RaAg2GeSe4 in I222, #23 | r²SCAN+rVV10 | unit cell volume 437.4 Å³ | number of formula units Z 2 | volume per atom 27.34 Å³
CaGe3Se4 in R3m, #160 | B3LYP | unit cell volume (hexagonal axes, Z = 3) 642.2 Å³
Pd2Ag2Al in I4/mmm, #139 | WC | unit cell volume (10 atoms) 152.7 Å³ | volume per atom 15.27 Å³
CaLa3Cd4Si4 in C2/m | PBEsol | unit cell volume (Z = 2) 570.2 Å³
NaIn4Se5 in I4/m, #87 | r2SCAN | unit cell volume (Z = 2) 488.8 Å³
diamond-cubic Ge in Fd-3m | GFN1-xTB (tight binding) | unit cell volume (8 atoms) 195.1 Å³
PdAuSiSb in P3m1, #156 | PBE | unit cell volume (4 atoms) 80.38 Å³
α-titanium(III) oxide | PBE | unit cell volume (hexagonal axes) 316.3 Å³ | number of formula units Z 6 | volume per atom 10.54 Å³
BaSr2Ag3O6 in C2/m, #12 | HSEsol | unit cell volume 358.4 Å³ | number of formula units Z 2
Ga2TeSe in P63mc, #186 | rev-vdW-DF2 | unit cell volume 223.1 Å³ | number of atoms in the cell 8 | volume per atom 27.88 Å³
GdIn in R-3m | PET-OMat-S (machine-learned potential) | unit cell volume (hexagonal axes) 165.1 Å³ | number of formula units Z 3
InAl3P4 in Amm2 | r2SCAN | unit cell volume 346.9 Å³ | number of formula units Z 2
SrIrCoO6 in P312, #149 | r2SCAN | unit cell volume 116.7 Å³ | number of formula units Z 1
Al5Ga3As4Sb4 in Pm, #6 | r2SCAN | unit cell volume (16 atoms) 416.9 Å³
NiPtGe2 in Pmn21 | r2SCAN | unit cell volume 119.8 Å³ | number of formula units Z 2
NaGeP in R3m | r2SCAN | unit cell volume (hexagonal axes) 193.8 Å³ | number of formula units Z 3
MgOs2Si2 in I4/mmm | PBE | unit cell volume (10 atoms) 161.6 Å³
Gd4Rh4Si3 in C2/c | PBE+U | unit cell volume 853.6 Å³ | number of atoms in the cell 44
Sr2RuCuSi2 in P-4m2, #115 | PET-MAD-S 1.6 (machine-learned potential) | unit cell volume 142.1 Å³ | number of formula units Z 1
Cs3Rh2Se4 in C2/c, #15 | r2SCAN | unit cell volume 1203 Å³ | number of formula units Z 4
Fe5Al4Si in C2/m, #12 | r2SCAN | unit cell volume (20 atoms) 236.4 Å³
Ta2WOs in Fm-3m, #225 | PBEsol | unit cell volume 257.2 Å³ | number of formula units Z 4
Fe2SbSe4Cl in C2/c, #15 | r²SCAN+rVV10 | unit cell volume 793.3 Å³ | number of formula units Z 4
IrTeBr in C2/m, #12 | r²SCAN+rVV10 | unit cell volume 304.1 Å³ | number of formula units Z 4 | volume per atom 25.34 Å³